Calculated properties

At the r²SCAN level, CdK2GeTe4 (space group No. 82) shows a volume of the conventional unit cell (16 atoms) of 611.2 Å³.
At the HSE06 level, Mg5CdTe6 (space group No. 156) shows a unit cell volume (Z = 1) of 407.5 Å³.
According to PBEsol, AlGa2Sb3 (space group No. 156) has a volume of the conventional unit cell of 344.6 Å³, a number of atoms in the cell of 12 and a volume per atom of 28.72 Å³.
At the r²SCAN level, In2Au3Pd2 (space group No. 12) shows a unit cell volume (14 atoms) of 246.4 Å³ and a volume per atom of 17.60 Å³.
At the BEEF-vdW level, Mo3Ti (space group No. 225) shows a unit cell volume of 252.7 Å³ and a number of formula units Z of 4.
According to SevenNet-l3i5+D3(BJ) (machine-learned potential), Ta2NaKO6 (space group No. 123) has a volume of the conventional unit cell of 126.7 Å³ and a number of formula units Z of 1.
At the MACE-MPA-0 (machine-learned potential) level, LaMn2Si2N (space group Cmmm) shows a volume of the unit cell (Z = 2) of 171.8 Å³ and a volume per atom of 14.32 Å³.
At the LC-ωPBE level, Mg3RbCs2H9 (space group No. 166) shows a volume of the unit cell (hexagonal axes) of 720.0 Å³ and a number of formula units Z of 3.